Task: estimate the PBE+D3(BJ) result for Ga4As3P (P-43m).
Answer: unit cell volume 179.2 Å³ and number of atoms in the cell 8

Task: estimate the r2SCAN result for Y₃Ir₄Sn₄ (No. 71).
Answer: unit cell volume (22 atoms) 475.9 Å³

Task: estimate the MACE-MPA-0 (machine-learned potential) result for Zr₄NiCu (No. 65).
Answer: unit cell volume (Z = 2) 229.6 Å³ and volume per atom 19.14 Å³

Task: estimate the r2SCAN+rVV10 result for V₃Se₅ (No. 2).
Answer: cell volume (64 atoms) 1279 Å³

Q: What does MS-B86bl give for HfTi5C3N3 (P4mm)?
A: The unit cell volume is 123.9 Å³ and the number of atoms in the cell is 12.

Q: What does r2SCAN+rVV10 give for CdGaAsS (Pmn21)?
A: The volume of the conventional unit cell is 188.9 Å³ and the number of atoms in the cell is 8.

Task: estimate the PBEsol result for FeCoPtNi (No. 6).
Answer: unit cell volume 142.8 Å³ and number of atoms in the cell 12

Task: estimate the r2SCAN result for CoPdZn₆ (No. 123).
Answer: unit-cell volume (Z = 1) 106.8 Å³

Q: What does r2SCAN give for CrPd₅Cu₄ (No. 123)?
A: The unit cell volume (Z = 1) is 135.2 Å³.

Q: What does r2SCAN give for Pd4Cu3Si (I4/mmm)?
A: The unit-cell volume is 210.4 Å³ and the number of atoms in the cell is 16.

Q: What does PBE give for ZrTi₂N₃I₃ (No. 25)?
A: The unit cell volume is 449.1 Å³, the number of atoms in the cell is 18 and the volume per atom is 24.95 Å³.

Q: What does r2SCAN give for NdVO4 (I41/amd)?
A: The conventional cell volume (Z = 4) is 348.7 Å³.

Task: estimate the PBEsol result for SnSi4C5 (Cm).
Answer: unit cell volume 226.0 Å³ and number of formula units Z 2

Task: estimate the r2SCAN result for TiRh3 (Pm-3m).
Answer: unit cell volume (4 atoms) 55.76 Å³

Q: What does MACE-MPA-0 (machine-learned potential) give for Ca₄SnP (No. 123)?
A: The volume of the unit cell (6 atoms) is 187.2 Å³ and the volume per atom is 31.19 Å³.

Task: estimate the PET-OMAD-S (machine-learned potential) result for TiW₂ (No. 69).
Answer: unit-cell volume (Z = 4) 188.2 Å³

Task: estimate the rev-vdW-DF2 result for alpha-GeSe (Pnma).
Answer: unit-cell volume 187.6 Å³ and number of formula units Z 4

Task: estimate the r2SCAN+SOC result for Ca₃Pd₂Au (No. 65).
Answer: conventional cell volume 265.5 Å³ and number of atoms in the cell 12

Task: estimate the PBEsol result for ZnN2O6 (Pa-3).
Answer: unit-cell volume (Z = 4) 421.0 Å³

Task: estimate the r2SCAN result for rhodium (Rh) (No. 12).
Answer: unit cell volume 1286 Å³ and number of atoms in the cell 92

Task: estimate the optB86b-vdW result for cubic CoSe2 (Pa-3).
Answer: cell volume 195.4 Å³ and number of atoms in the cell 12

Q: What does SevenNet-l3i5 (machine-learned potential) give for Na₃HCl₂ (No. 164)?
A: The unit cell volume is 124.5 Å³ and the number of formula units Z is 1.

Q: What does MACE-MPA-0+D3(BJ) (machine-learned potential) give for In4TeSeS2 (P3m1)?
A: The volume of the unit cell (8 atoms) is 238.2 Å³.

Task: estimate the r2SCAN result for V4W3 (I4/mmm).
Answer: unit cell volume 200.9 Å³ and number of formula units Z 2

Task: estimate the PBE+D3(BJ) result for SbGaSe₂Te (No. 160).
Answer: unit cell volume (hexagonal axes, Z = 3) 383.4 Å³

Task: estimate the PBEsol result for KInSe (No. 63).
Answer: volume of the unit cell (12 atoms) 369.4 Å³ and volume per atom 30.78 Å³

Task: estimate the vdW-DF-cx result for K2YO6Br (Fm-3m).
Answer: conventional cell volume 527.5 Å³ and number of atoms in the cell 40

Q: What does PBEsol give for Ho₅Mg₃P₅S₂ (No. 156)?
A: The unit-cell volume (15 atoms) is 315.5 Å³.

Task: estimate the PET-OMat-S (machine-learned potential) result for TaAgPtZn (No. 119).
Answer: unit-cell volume 130.4 Å³, number of formula units Z 2 and volume per atom 16.29 Å³

Q: What does r2SCAN+rVV10 give for Ba₂GaHP₄O₁₄ (No. 2)?
A: The cell volume is 272.6 Å³ and the number of atoms in the cell is 22.

Q: What does GFN1-xTB (tight binding) give for InGaAs₂ (No. 156)?
A: The volume of the unit cell is 201.7 Å³ and the number of atoms in the cell is 8.

Q: What does PBEsol give for L12 Pd₃Sn?
A: The unit cell volume is 62.81 Å³, the number of atoms in the cell is 4 and the volume per atom is 15.70 Å³.